Computed values

We ran HSE06 + SOC on holes in orthorhombic O₂Te [Pmc2₁] and found that its Seebeck coefficient α for a doping density of 1e+18/cm³ at 600 K is 679 μV K⁻¹, its Seebeck coefficient α for a doping density of 1e+19/cm³ at 600 K is 481 μV K⁻¹, its Seebeck coefficient α for a doping density of 1e+20/cm³ at 600 K is 285 μV K⁻¹ and its Seebeck coefficient α for a doping density of 1e+21/cm³ at 600 K is 112 μV K⁻¹.
We ran r2SCAN + SOC on orthorhombic CuGaSSe [I2₁2₁2₁] (remark: The undoped crystal's own electrons and holes change the coefficient by 10 μV/K or more up to 10¹⁸ per cm³ at 900 K, and the second set's often at heavier doping and lower temperature too. Those values hang on the gap, and on giving electrons and holes the same relaxation time. r2SCAN usually makes a gap too narrow. HSE06 gives these bands a gap of 1.72 eV) and found that its undoped thermopower at 600 K with ∇T along a is -548 μV K⁻¹, its undoped thermopower at 900 K with ∇T along a is -362 μV K⁻¹, its Seebeck coefficient Sb of the undoped material at 600 K is -544 μV K⁻¹, its Seebeck coefficient Sb of the undoped material at 900 K is -359 μV K⁻¹, its undoped thermopower at 600 K with ∇T along c is -542 μV K⁻¹ and its undoped thermopower at 900 K with ∇T along c is -368 μV K⁻¹.
When monoclinic AuGeSr₂ [P2₁/m] is calculated with r²SCAN, the N(EF) with SOC is 0.53 per eV per atom.
When tetragonal CaGa₂MgZn [I4̄m2] is calculated with r²SCAN, the B0 is 55 GPa.
We ran HSE06 + SOC on holes in rhombohedral CsH₃Mg [R3̄m] and found that its Seebeck coefficient α for a doping density of 1e+18/cm³ at 600 K is 723 μV K⁻¹, its Seebeck coefficient α for a doping density of 1e+19/cm³ at 600 K is 525 μV K⁻¹, its Seebeck coefficient α for a doping density of 1e+20/cm³ at 600 K is 328 μV K⁻¹ and its Seebeck coefficient α for a doping density of 1e+21/cm³ at 600 K is 142 μV K⁻¹.
We ran r2SCAN with HSE06 band edges on sulfur substituting for oxygen (S_{O}) in monoclinic BaO₂ [C2/c] (chemical potential limit: equilibrium with host decomposition phases) (remark: further charges may be stable) and found that its defect formation energy with EF halfway between the VBM and CBM is 7.38 eV.
We ran r2SCAN+U on BaFePoO6 [C2] and found that its average electron effective mass is 2.30 m₀.
We ran r²SCAN on ZrNb2Rh5 [Pbam] and found that its worst-axis ρ0λ is 22.4 ×10⁻¹⁶ Ω m².